Computed values

| formula | space group | theory | remark | magnetic moment per formula unit [μB] |
|---|---|---|---|---|
| Hf<sub>4</sub>CrN<sub>5</sub> | #87 | DFT-PBEsol | another spin order may be lower | 1.86 |
| Mn<sub>3</sub>PtN | #115 | DFT-r2SCAN | - | 0.00 |
| Pr<sub>3</sub>Yb<sub>3</sub>(BO<sub>3</sub>)<sub>5</sub> | #186 | DFT-HSE06 | 4f moments left out | 0.00 |
| YCuF6 | R-3m | DFT-PBEsol | doubtful; another spin order may be lower | 2.0 |
| TiV<sub>3</sub>O<sub>8</sub> | #1 | r²SCAN+U | - | 3.0 |
| HgPb<sub>4</sub> | #166 | DFT-r2SCAN | - | 0.00 |
| Zr<sub>3</sub>Co<sub>8</sub>Ga | #160 | DFT-r2SCAN | - | 9.32 |
| Cr<sub>6</sub>ZnSi | #123 | DFT-PBEsol | doubtful; another spin order may be lower | 4.86 |
| Fe(OH)<sub>2</sub>Cl·H<sub>2</sub>O | #1 | DFT-r2SCAN | - | 0.00 |
| Zr<sub>5</sub>Bi<sub>3</sub> | #15 | DFT-PBE | - | 0.00 |
| Th<sub>2</sub>Pd<sub>2</sub>Se | #139 | DFT-PBE | - | 0.00 |
| Sr<sub>3</sub>SnSeS<sub>3</sub> | #8 | DFT-HSE06 | - | 0.00 |
| LiLaI<sub>2</sub> | #194 | r²SCAN+rVV10 | - | 0.00 |
| Cs<sub>3</sub>GdLu<sub>2</sub>O<sub>6</sub> | #193 | DFT-r2SCAN | the magnetic order is undecided | 7.00 |
| Y<sub>3</sub>N<sub>2</sub>S | #164 | DFT-PBEsol | - | 0.00 |
| GdPdSn | Pnma | DFT-r2SCAN | - | 0.00 |
| LiMnAsO4 | Pnma | r²SCAN+U | - | 0.00 |
| Ti3VCo4 | P4/mmm | DFT-PBEsol | - | 4.16 |
| tetragonal Rh₄ErGe₆ | I4̄2m, #121 | DFT-r2SCAN | 4f moments left out | 0.00 |
| NaV2O4 | C2/c | r²SCAN+D3 | - | 3.00 |
| Mn2In2O7 | Fd-3m | r²SCAN+U | - | 6.00 |
| V<sub>2</sub>Se | #129 | r²SCAN+rVV10 | - | 0.00 |
| alpha-MnAs | P63/mmc | DFT-PBE | - | 2.81 |
| Fe<sub>3</sub>Ni<sub>2</sub> | #166 | DFT-PBEsol | - | 9.26 |
| TlBiO<sub>2</sub>Br<sub>2</sub> | #59 | vdW-DF3-opt2 | - | 0.00 |
| Cu<sub>2</sub>FeSiTe<sub>4</sub> | #42 | PBE0 | - | 0.00 |
| NbMoTe<sub>4</sub> | #187 | r²SCAN+rVV10 | the magnetic order is undecided | 0.00 |
| Th<sub>2</sub>N<sub>2</sub>Te | #139 | r²SCAN+rVV10 | - | 0.00 |
| CoZnSe2 | Cm | DFT-PBEsol | - | 0.00 |
| Li<sub>2</sub>WO<sub>4</sub>·H<sub>2</sub>O | #9 | DFT-r2SCAN | - | 0.00 |
| stannite-type Cu<sub>2</sub>FeGeSe<sub>4</sub> | - | AM05+SOC | - | 0.00 |
| EuPd2Si2 | I4/mmm | BLYP | in its own antiferromagnetic order | 0.00 |